Task: estimate the r2SCAN meta-GGA result for ReZnBa2O6 (Fm-3m, #225).
Answer: unit-cell volume (40 atoms) 534.6 Å³